Computed values

| Formula | Symmetry | Method | Binding energy of a hydrogen-like donor [meV] | Orbital radius of a hydrogen-like donor [Å] | Static permittivity that screens a point charge |
|---|---|---|---|---|---|
| Sr₂CdS₃ | Pnma, No. 62 | r2SCAN+rVV10 | 35.1 | 16.4 | 12.6 |